Crystal; Symmetry; Functional; Bulk modulus [GPa]
GdAuTl; F-43m; DFT (r2SCAN); 73